Computed values

[r2SCAN] V6ZnGa2 (P-1): total spin moment per formula unit = 0.00 μB
[r2SCAN] RbScP2O7 (R3m): total spin moment = 0.00 μB per formula unit
[r2SCAN] Ag5Fe3Al2S10 (Pm): total spin moment per formula unit = 0.00 μB
[OFR2] Ni3FePt4 (P4/mmm) (remark: another spin order may be lower): total spin moment = 6.78 μB/formula unit
[r2SCAN] Al2RhO5 (Pnnm) (remark: the magnetic order is undecided): magnetic moment per formula unit = 1.00 μB
[r2SCAN] LiNiSn (P-62m): total spin moment = 0.19 μB per formula unit
[r2SCAN] OsBeSi (Pnma): total spin moment = 0.00 μB per formula unit
[r2SCAN] TlPb (P63/mmc): magnetic moment per formula unit = 0.00 μB
[r2SCAN] Fe3As2O8 (P-1) (remark: another spin order may be lower): total magnetic moment per formula unit = 12.00 μB
[r2SCAN] Ti2O3 (C2/m): total spin moment = 0.00 μB/formula unit
[revTPSS] Co2PtPd (Pmmm) (remark: another spin order may be lower): total spin moment = 4.54 μB/formula unit
[r2SCAN+U] YVO3 (Imma): magnetic moment = 0.00 μB per formula unit
[r2SCAN] ZrBe13 (Fm-3c): total moment μ_tot = 0.00 μB per formula unit
[r2SCAN] LiMnTe2 (I-42d): net moment = 4.0 μB/formula unit
[r2SCAN] CaCe2ThN4 (Cmmm) (remark: the magnetic order is undecided): magnetic moment = 1.70 μB per formula unit
[HSE06] Mn6SSe4Te (P3m1) (remark: another spin order may be lower): net moment = 30.00 μB/formula unit